First-principles data

We ran r²SCAN on Co1 Ge2 Nd2 (C2/m) and found that its states at the Fermi level per eV per atom of its element (Nd 5d) is 0.52, its states at the Fermi level per eV per atom of its element (Co 3d) is 0.82, its states at the Fermi level per eV per atom of its element (Ge 4s) is 0.016 and its states at the Fermi level per eV per atom of its element (Ge 4p) is 0.20.